Computed values

WMo₂Pt₂ [I4mm], using the WMo₂Co₂ cell parameters by AM05 => density of states within about 0.2 eV of the Fermi level 0.531 states/eV per atom